HfMoS4 (No. 115) by PET-OMat-S (machine-learned potential) => unit cell volume (Z = 1) 114.2 Å³